Within r2SCAN, Sc6RuIn3 (space group P21/m) is found to have a Sc 3d PDOS at EF (states/eV/Sc atom) of 0.63, a Ru 4d PDOS at EF (states/eV/Ru atom) of 0.17, an In 5s PDOS at EF (states/eV/In atom) of 0.016 and an In 5p PDOS at EF (states/eV/In atom) of 0.23.
Within r2SCAN+rVV10, RuBi4 (space group #125) is found to have a Ru 4d PDOS at EF (states/eV/Ru atom) of 0.84, a Bi 6s PDOS at EF (states/eV/Bi atom) of 0.047 and a Bi 6p PDOS at EF (states/eV/Bi atom) of 0.37.
SnSiP (space group Cmcm) was studied in r2SCAN+rVV10, where its Sn 5s PDOS at EF (states/eV/Sn atom) equals 0.048, its Sn 5p PDOS at EF (states/eV/Sn atom) equals 0.21, its Si 3p PDOS at EF (states/eV/Si atom) equals 0.10 and its P 3p PDOS at EF (states/eV/P atom) equals 0.031.
Sr2AuZn2 (space group #12) was studied in r2SCAN, where its Sr 4d PDOS at EF (states/eV/Sr atom) equals 0.68, its Au 5d PDOS at EF (states/eV/Au atom) equals 0.044 and its Zn 3d PDOS at EF (states/eV/Zn atom) equals 0.005.
Within r2SCAN, MnCuZn2 (space group Fm-3m) is found to have a Mn 3d PDOS at EF (states/eV/Mn atom) of 0.55, a Cu 3d PDOS at EF (states/eV/Cu atom) of 0.11 and a Zn 3d PDOS at EF (states/eV/Zn atom) of 0.008.
Within r2SCAN, CoNi2Pd (space group R3m) is found to have a Co 3d PDOS at EF (states/eV/Co atom) of 0.85, a Ni 3d PDOS at EF (states/eV/Ni atom) of 1.10 and a Pd 4d PDOS at EF (states/eV/Pd atom) of 0.60.
MgCu2Au8 (space group #12) was studied in r2SCAN, where its Cu 3d PDOS at EF (states/eV/Cu atom) equals 0.12 and its Au 5d PDOS at EF (states/eV/Au atom) equals 0.076.
Within r2SCAN, Ba2Ni2Zn (space group #71) is found to have a Ba 5d PDOS at EF (states/eV/Ba atom) of 0.72, a Ni 3d PDOS at EF (states/eV/Ni atom) of 0.66 and a Zn 3d PDOS at EF (states/eV/Zn atom) of 0.010.
Pd2RhTe4 (space group #12) was studied in r2SCAN, where its Pd 4d PDOS at EF (states/eV/Pd atom) equals 0.37, its Rh 4d PDOS at EF (states/eV/Rh atom) equals 0.43, its Te 5s PDOS at EF (states/eV/Te atom) equals 0.046 and its Te 5p PDOS at EF (states/eV/Te atom) equals 0.49.
TaPdB (space group #63) was studied in r2SCAN, where its Ta 5d PDOS at EF (states/eV/Ta atom) equals 0.61, its Pd 4d PDOS at EF (states/eV/Pd atom) equals 0.23 and its B 2p PDOS at EF (states/eV/B atom) equals 0.066.
Within r2SCAN, Hf2WZn (space group P4/mmm) is found to have a Hf 5d PDOS at EF (states/eV/Hf atom) of 0.71, a W 5d PDOS at EF (states/eV/W atom) of 0.77 and a Zn 3d PDOS at EF (states/eV/Zn atom) of 0.018.
ZrTiCu2Sn4 (space group #99) was studied in r2SCAN, where its Zr 4d PDOS at EF (states/eV/Zr atom) equals 1.10, its Ti 3d PDOS at EF (states/eV/Ti atom) equals 1.66, its Cu 3d PDOS at EF (states/eV/Cu atom) equals 0.12, its Sn 5s PDOS at EF (states/eV/Sn atom) equals 0.036 and its Sn 5p PDOS at EF (states/eV/Sn atom) equals 0.27.
Within r2SCAN, V3MoB4 (space group #25) is found to have a V 3d PDOS at EF (states/eV/V atom) of 0.74, a Mo 4d PDOS at EF (states/eV/Mo atom) of 0.53 and a B 2p PDOS at EF (states/eV/B atom) of 0.055.
Sc5Si6 (space group #65) was studied in r2SCAN, where its Sc 3d PDOS at EF (states/eV/Sc atom) equals 0.57 and its Si 3p PDOS at EF (states/eV/Si atom) equals 0.14.
LaPtCuGa2 (space group P4/nmm) was studied in r2SCAN, where its La 5d PDOS at EF (states/eV/La atom) equals 1.00, its La 4f PDOS at EF (states/eV/La atom) equals 0.079, its Pt 5d PDOS at EF (states/eV/Pt atom) equals 0.35, its Cu 3d PDOS at EF (states/eV/Cu atom) equals 0.14, its Ga 4s PDOS at EF (states/eV/Ga atom) equals 0.039 and its Ga 4p PDOS at EF (states/eV/Ga atom) equals 0.43.
Mg2PdPt3Si4 (space group P-4m2) was studied in r2SCAN, where its Pd 4d PDOS at EF (states/eV/Pd atom) equals 0.41, its Pt 5d PDOS at EF (states/eV/Pt atom) equals 0.29 and its Si 3p PDOS at EF (states/eV/Si atom) equals 0.49.
Within r2SCAN, Rh8GeSb2 (space group #71) is found to have a Rh 4d PDOS at EF (states/eV/Rh atom) of 0.40, a Ge 4s PDOS at EF (states/eV/Ge atom) of 0.021, a Ge 4p PDOS at EF (states/eV/Ge atom) of 0.11, a Sb 5s PDOS at EF (states/eV/Sb atom) of 0.010 and a Sb 5p PDOS at EF (states/eV/Sb atom) of 0.15.
Within r2SCAN, SrCu2Sn2 (space group #12) is found to have a Sr 4d PDOS at EF (states/eV/Sr atom) of 0.38, a Cu 3d PDOS at EF (states/eV/Cu atom) of 0.11, a Sn 5s PDOS at EF (states/eV/Sn atom) of 0.043 and a Sn 5p PDOS at EF (states/eV/Sn atom) of 0.49.
Sc4ZrCo5 (space group #123) was studied in r2SCAN, where its Sc 3d PDOS at EF (states/eV/Sc atom) equals 0.27, its Zr 4d PDOS at EF (states/eV/Zr atom) equals 0.41 and its Co 3d PDOS at EF (states/eV/Co atom) equals 0.16.
Within r2SCAN, Nb14VSn (space group #123) is found to have a Nb 4d PDOS at EF (states/eV/Nb atom) of 1.02, a V 3d PDOS at EF (states/eV/V atom) of 0.91, a Sn 5s PDOS at EF (states/eV/Sn atom) of 0.10 and a Sn 5p PDOS at EF (states/eV/Sn atom) of 0.29.
Within r2SCAN+rVV10, PaHf2Se6 (space group #12) is found to have a Pa 6d PDOS at EF (states/eV/Pa atom) of 0.38, a Pa 5f PDOS at EF (states/eV/Pa atom) of 0.73, a Hf 5d PDOS at EF (states/eV/Hf atom) of 0.59 and a Se 4p PDOS at EF (states/eV/Se atom) of 0.061.
Within r2SCAN, Mo2TcSe4 (space group P-1) is found to have a Mo 4d PDOS at EF (states/eV/Mo atom) of 0.25, a Tc 4d PDOS at EF (states/eV/Tc atom) of 0.090 and a Se 4p PDOS at EF (states/eV/Se atom) of 0.098.
Within r2SCAN, ZnGa5Bi (space group #123) is found to have a Zn 3d PDOS at EF (states/eV/Zn atom) of 0.013, a Ga 4s PDOS at EF (states/eV/Ga atom) of 0.12, a Ga 4p PDOS at EF (states/eV/Ga atom) of 0.23, a Bi 6s PDOS at EF (states/eV/Bi atom) of 0.032 and a Bi 6p PDOS at EF (states/eV/Bi atom) of 0.56.
Within r2SCAN, Sr2Pd5In3 (space group #72) is found to have a Sr 4d PDOS at EF (states/eV/Sr atom) of 0.31, a Pd 4d PDOS at EF (states/eV/Pd atom) of 0.26, an In 5s PDOS at EF (states/eV/In atom) of 0.078 and an In 5p PDOS at EF (states/eV/In atom) of 0.58.